First-principles data

Q: What does PBEsol give for rhombohedral Nb₂CaLiO₆ (#146)?
A: The calculated energy gap is 0.00 eV.

Task: estimate the HSE06 result for hexagonal VTa₂C (#194).
Answer: density of electronic states g(E) within roughly 0.2 eV on either side of the Fermi level 0.729 states/eV per atom

Q: What does r²SCAN+rVV10 give for a random alloy of Cd0.5Zn0.5SnAs2 (I-42d)?
A: The formation energy per atom is -0.21 eV per atom.

Task: estimate the r²SCAN+U result for triclinic MnYbF₆ (#2).
Answer: volume per atom 15.1 A^3/atom

Q: What does r2SCAN give for tetragonal MnHgCu₂Se₄ (#121)?
A: The modulus of the Cu atomic spin moment with SO coupling is 0.25 μB, the modulus of the Mn atomic spin moment with SO coupling is 3.85 μB and the net μ_spin (SOC) is 3.01 μB per formula unit.

Q: What does r²SCAN+rVV10 give for monoclinic UY₂Cs₂Se₆ (#12)?
A: The max. atomic-sphere spin moment ms is 1.98 μB.

Task: estimate the r2SCAN result for trigonal Pt₂Ni (#164).
Answer: real part of the dielectric function at 633 nm -16 and dielectric loss factor ε″ at 633 nm wavelength 25

Q: What does r2SCAN give for tetragonal Al₄Sr₁₁BaO₁₆F₄ (#89)?
A: The maximum Pockels coefficient r_max is 0.19 pm/V, the largest EO figure of merit n³r is 1.10 pm/V and the maximum n³r/ε with ε along the applied field is 0.06 pm/V.

Task: estimate the r2SCAN result for Sc4TiAl (Cmmm).
Answer: plasma energy ħω_p 2.48 eV, rms Fermi velocity ⟨v_F²⟩^(1/2) 2.32 ×10⁵ m/s, bulk resistivity × electron mean free path 19.7 ×10⁻¹⁶ Ω m², ωp,min 1.68 eV, maximum Drude plasma frequency 2.82 eV and ρ0λ along the best axis 15.4 ×10⁻¹⁶ Ω m²

Task: estimate the r2SCAN result for tetragonal erbium rhodium boride (ErRh₄B₄) (#142).
Answer: avg. Bader charge (Er) 1.78 e, avg. Bader charge (Rh) -0.33 e and avg. Bader charge (B) -0.11 e

Task: estimate the r2SCAN result for tetragonal Nb₅SrO₈ (#83).
Answer: percentage change in lattice constant a for a volume change of 1% 0.38 and percentage lattice strain Δc/c at 1% volume dilatation 0.25

Task: estimate the r²SCAN+rVV10 with HSE06 band edges result for interstitial P in BaMg2P2 (P-3m1) (remark: further charges may be stable).
Answer: zero-phonon energy for hole capture at a centre of charge -1 1.03 eV, dFC (hole capture, initial charge state -1) 0.29 eV, average vibrational quantum for hole capture by a center of charge -1 34 meV, classical barrier for nonradiative hole capture in charge state -1 0.47 eV, emission peak energy for radiative hole capture in charge state -1 0.74 eV and emission bandwidth at 300 K for hole capture by a center of charge -1 0.31 eV

Q: What does LC-ωPBE give for orthorhombic silicon(IV) sulfide (+2% [001] uniaxial strain)?
A: The calculated energy gap is 9.23 eV.

Q: What does r²SCAN+rVV10 give for monoclinic AgTeO₄ (#10)?
A: The O 2p orbital occupancy per atom is 5.0 and the occupied O 2p band centre relative to the VBM is -3.59 eV.

Q: What does BEEF-vdW give for TaTiMoPd (P4mm) (+1.5% shear strain between [100] and [001])?
A: The density of electronic states g(E) within roughly 0.2 eV on either side of the Fermi level is 0.818 states/eV per atom, the avg. Fermi velocity vF is 3.388 10⁵ m/s, the energy difference ΔE with respect to the unstrained lattice is 0.698 meV/atom and the shearing stress (τ) is 0.892 GPa.

Task: estimate the r²SCAN+rVV10 result for Aea2 Si₂CN₄ (100) covered by Fm3̄m ZrC (100).
Answer: shortest nearest-neighbour distance across the interface 1.90 Å and interface dipole -1.49 eV

Q: What does r²SCAN+rVV10 give for monoclinic AuCuBa₂N (#11)?
A: The Cu–N nearest-neighbor distance is 1.85 Å, the Cu–Au nearest-neighbor distance is 2.53 Å and the Ba–N nearest-neighbor distance is 2.58 Å.

Task: estimate the PBEsol result for cubic ZnMn₄Hf (#216).
Answer: formation energy per atom -0.10 eV per atom

Q: What does r2SCAN give for tetragonal Co₄MgSi₆ (#121)?
A: The ε″ (interband, 0.5 eV) is 34, the ε″ (interband, 0.75 eV) is 24, the ε″ (interband, 1 eV) is 17, the ε″ (interband, 1.25 eV) is 9.1, the ε″ (interband, 1.5 eV) is 7.3 and the ε″ (interband, 2 eV) is 13.

Task: estimate the DD-RSH-CAM result for Li on Ca's site in CaAlTaO5 (C2/c).
Answer: (0/-) defect level above the top of the valence band 2.15 eV and (0/-) defect level below the bottom of the conduction band 5.12 eV

Task: estimate the r2SCAN result for tetragonal ZnCu₄NiMg₂ (#123).
Answer: Ni 3d orbital occupancy per atom 9.1, EF-referenced center of mass of the occupied Ni 3d partial DOS -1.36 eV, Cu 3d orbital occupancy per atom 9.8, EF-referenced center of mass of the occupied Cu 3d partial DOS -3.20 eV, Zn 3d orbital occupancy per atom 10 and EF-referenced center of mass of the occupied Zn 3d partial DOS -7.73 eV

Task: estimate the r2SCAN result for YMg11Pt (C2/m).
Answer: avg. Bader charge (Y) 1.37 e, avg. Bader charge (Mg) 0.85 e and avg. Bader charge (Pt) -6.64 e

Q: What does r²SCAN+rVV10 give for I-42d AgAlS2(101) on I-42d ZnGeP2(101), fit 3 (remark: this method missed its lab check)?
A: The valence band offset Ev(AgAlS₂) − Ev(ZnGeP₂) is -0.41 eV and the conduction band offset Ec(AgAlS₂) − Ec(ZnGeP₂) is 0.71 eV.

Task: estimate the PET-OMAD-S (machine-learned potential) result for rhombohedral Sn₄PN₇ (#146).
Answer: aggregate shear-wave velocity VS 3.846 km s⁻¹ and θD from the mean sound velocity 548.2 K